Calculated properties

crystal; space group; method; result
monoclinic HfPd6Cu2; No. 12; DFT-r2SCAN; "energy above hull 75 meV/atom; cohesive energy 4.70 eV/atom; states at Fermi level 0.33 per eV per atom; unenhanced Sommerfeld coefficient 7.02 mJ/(mol K²); density 11.83 g/cm³; formation energy with spin-orbit coupling -0.393 eV/atom"
tetragonal YFe2C2; No. 139; DFT-r2SCAN; "energy above hull 178 meV/atom; cohesive energy 5.81 eV/atom; states at Fermi level 0.45 per eV per atom; unenhanced Sommerfeld coefficient 5.30 mJ/(mol K²); density 6.65 g/cm³"
orthorhombic Zr3Ni; No. 63; DFT-r2SCAN; "energy above hull 5 meV/atom; cohesive energy 5.65 eV/atom; states at Fermi level 1.11 per eV per atom; unenhanced Sommerfeld coefficient 10.48 mJ/(mol K²); density 6.93 g/cm³"
tetragonal europium iron arsenide (EuFe2As2); No. 139; DFT-r2SCAN; "energy above hull 0.0 meV/atom; cohesive energy 4.10 eV/atom; states at Fermi level 0.23 per eV per atom; unenhanced Sommerfeld coefficient 2.70 mJ/(mol K²); density 7.19 g/cm³"
YbMnGe; Pnma; DFT-r2SCAN; "energy above hull 0.0 meV/atom; cohesive energy 3.67 eV/atom; states at Fermi level 0.61 per eV per atom; unenhanced Sommerfeld coefficient 4.32 mJ/(mol K²); density 8.31 g/cm³; formation energy with spin-orbit coupling -0.640 eV/atom"
tetragonal Mg2Ir2In; No. 127; DFT-r2SCAN; "energy above hull 79 meV/atom; cohesive energy 4.34 eV/atom; states at Fermi level 0.18 per eV per atom; unenhanced Sommerfeld coefficient 2.10 mJ/(mol K²); density 9.95 g/cm³; formation energy with spin-orbit coupling -0.304 eV/atom"
Ca3Ga2Si2; Immm; DFT-r2SCAN; "energy above hull 0.0 meV/atom; cohesive energy 3.64 eV/atom; states at Fermi level 0.24 per eV per atom; unenhanced Sommerfeld coefficient 3.92 mJ/(mol K²); density 3.18 g/cm³"
monoclinic BiCu(PO4)2; No. 11; r2SCAN+U; "energy above hull 105 meV/atom; states at Fermi level 0.17 per eV per atom; unenhanced Sommerfeld coefficient 4.7 mJ/(mol K²); density 4.98 g/cm³; formation energy with spin-orbit coupling -1.823 eV/atom"